Simulation summary

Ga3AlPN3 (space group Pm) | DFT-HSE06 | calculated Eg^dir 0.746 eV
ordered Rb2S0.5Se0.5 (space group R-3m) | DFT (LDA) | average electron effective mass 0.31 m_e
AlGeP (space group P3m1) | PET-OMat-S (machine-learned potential) | stiffness matrix element C44 41.34 GPa | polycrystalline Poisson's ratio ν (Hill average) 0.236 | empirically predicted hardness HV 6.984 GPa | longitudinal sound velocity vl (polycrystalline) 6.364 km s⁻¹ | isotropic aggregate VS 3.740 km s⁻¹ | Debye temperature (elastic) 441.4 K
Ni2MnSbO6 (space group P1) | r2SCAN+U | effective density of states at the valence band edge at 300 K 9.8e+19 per cm³ | ΔE to next VB (same spin) 0.45 eV | energy offset to the valence-band maximum of the other spin channel 0.47 eV
ordered SiSe1.5S0.5 (space group Cm), F_{Se} center, 2a site at (0.12, 0, 0.35) | r2SCAN+rVV10 with HSE06 band edges | zero-phonon line for electron capture in charge state +1 1.85 eV | classical barrier height Eb for radiationless electron capture at defect charge +1 0.03 eV
Nb2Ni2Rh (space group P4/mbm) | DFT-r2SCAN | wavelength at the reflectance minimum 670 nm | reflectivity at the dip 51 %
BaAg2SnSe3S (space group P1) | r2SCAN+rVV10 | principal component of the electric field gradient at the sulfur site 11.3 ×10²¹ V/m² | asymmetry parameter η of the S EFG tensor 0.78 | S quadrupolar coupling magnitude 18.9 MHz | frequency of the uppermost S NQR line 10.4 MHz
YZr5 (space group Cm) | DFT-r2SCAN | hyperbolic window width 0.00 eV | mean imaginary dielectric constant ε₂ due to interband transitions at wavelengths of 800 to 2500 nm 48
K2HgCl4·H2O(001) slab (space group Pbam), outermost layer HgO, subsurface 2 Cl, from the bulk band edges | DFT-HSE06 | E_vac − E_VBM 8.10 eV
La3Cu2In3 (space group C2/m) | DFT-r2SCAN | unscreened Drude plasma frequency ħω_p 2.79 eV | minimum principal-axis bare plasma energy ħω_p,min 2.23 eV | lowest plasmon energy 11.71 eV | negative of the ratio of the real to the imaginary part of the permittivity at 633 nm 0.24 | fraction of incident sunlight absorbed by an opaque specimen 41 % | visible light transmittance of a 10 nm film 26 %
Ca3WO6 (space group P2_1/c), Gd_{Ca} center, 4e (0.23, 0.06, 0.74) | DFT-HSE06 (remark: further charges may be stable) | emission linewidth at 300 K for hole capture by the 0 charge state 0.73 eV
Sr4MgIn2 (space group R-3m) | DFT-r2SCAN | real part of the relative permittivity at 633 nm 0.60 | Im(ε) at 633 nm 14
Cs2LiSb (space group F-43m) | TASK (remark: doubtful) | directional harmonic mean hole mass ⟨1/mh*⟩⁻¹ 1.160 m_e
AgCoTe4 (space group C2/m) | r2SCAN+rVV10 | real part of the relative permittivity at 633 nm -3.5 | Im(ε) at 633 nm 27
TlCrGeSe3 (space group P21/m) | r2SCAN+rVV10 shifted to the HSE06 gap | calculated blueshift of the absorption onset from the bandgap 0.41 eV | photon energy at which the direct absorption coefficient reaches 10 μm⁻¹ 1.76 eV | 589 nm absorption coefficient due to k-conserving transitions 29 per μm | limiting efficiency of a 0.5-micrometre-thick solar cell based on the direct absorption spectrum 6.5 %
rutile-type MgH2 | DFT-r2SCAN | formation energy from the elements -0.27 eV atom⁻¹ [measured: formation enthalpy -75.3 kJ/mol (rutile)]